r2SCAN+SOC gives positive charge carriers (holes) in bulk Janus 3R-MoSeS (remark: The undoped crystal's own electrons and holes change the coefficient by 10 μV/K or more up to 10¹⁸ per cm³ at 900 K, and the second set's often at heavier doping and lower temperature too. Those values hang on the gap, and on giving electrons and holes the same relaxation time. r2SCAN usually makes a gap too narrow. HSE06 gives these bands a gap of 1.34 eV) a maximum PF/τ at 900 K with a Seebeck coefficient of at least 100 μV/K in magnitude of 20 ×10¹⁰ W/(m K² s).

r2SCAN meta-GGA predicts that SrIrO4 (space group Cmc2_1, No. 36) has a d_NN(Ir–O) of 1.83 angstrom and a d_NN(Sr–O) of 2.51 angstrom.

sX-LDA predicts that C4H4Cl2 (space group P-1, No. 2) has a calculated lowest direct band-gap energy E_dir of 3.455 eV.

r2SCAN+rVV10 gives C14H8CuF4N4O4 (space group P-1, No. 2) a ΔE_f of -0.46 eV/atom.

r2SCAN+SOC gives Ag2CdGeTe2Se2 (space group C2, No. 5) (remark: The undoped crystal's own electrons and holes change the coefficient by 10 μV/K or more up to 10¹⁹ per cm³ at 600 K and up to 10²⁰ at 900 K, and the second set's often at heavier doping and lower temperature too. Those values, of which some even have their sign reversed, hang on the gap, and on giving electrons and holes the same relaxation time. r2SCAN usually makes a gap too narrow. HSE06 gives these bands a gap of 0.67 eV) an electrical conductivity divided by relaxation time (undoped, third-best conducting axis, 300 K) of 0.0065 ×10¹⁸ per Ω m s, an electrical conductivity divided by relaxation time (undoped, third-best conducting axis, 600 K) of 0.22 ×10¹⁸ per Ω m s and an electrical conductivity divided by relaxation time (undoped, third-best conducting axis, 900 K) of 0.89 ×10¹⁸ per Ω m s.

r2SCAN+rVV10 with HSE06 band edges predicts that In2Se3-oct on InSe (remark: this method failed a lab check: barrier for holes) has a valence-band offset (bottom layer minus the top layer) of 0.330 eV.

r2SCAN meta-GGA predicts that FrAm(PO4)2 (space group C2/m, No. 12) has an electron mass parallel to the b-axis of 1.8 m₀, a m_e* at 10° from a of 4.7 m₀ and an electron mass 10° off the ab-plane normal of 35 m₀.

r2SCAN meta-GGA predicts that La2Cu2Ga (space group Immm, No. 71) has a 11 component of the elastic stiffness tensor in Voigt notation of 107 GPa, a 12 component of the elastic stiffness tensor in Voigt notation of 53.8 GPa, a 13 component of the elastic stiffness tensor in Voigt notation of 60.6 GPa, a 22 component of the elastic stiffness tensor in Voigt notation of 73.7 GPa, a 23 component of the elastic stiffness tensor in Voigt notation of 51.1 GPa and a 33 component of the elastic stiffness tensor in Voigt notation of 78.4 GPa.